Computed values

2D heterostructure MoS2/WSeS by HSE06 with r²SCAN's spin-orbit shift => theoretical lower sheet's gap 1.90 eV, theoretical upper sheet's gap 2.07 eV
2D heterostructure InSe/WSi2N4 by HSE06 with r²SCAN's spin-orbit shift => theoretical lower sheet's gap 2.730 eV, theoretical upper sheet's gap 2.388 eV
2D heterostructure GeH/In2Se3-up by HSE06 with r²SCAN's spin-orbit shift (remark: unreliable, as it has next to no gap) => theoretical lower sheet's gap 1.50 eV, theoretical upper sheet's gap 1.95 eV
2D heterostructure ZrS2/CdPSe3 by HSE06 with r²SCAN's spin-orbit shift => theoretical lower sheet's gap 2.37 eV, theoretical upper sheet's gap 1.98 eV